Computed values

According to rev-vdW-DF2, trigonal dichromium nitride (Cr2N) in P-31m, No. 162 has a spin magnetic moment of Cr of 0.00 μB.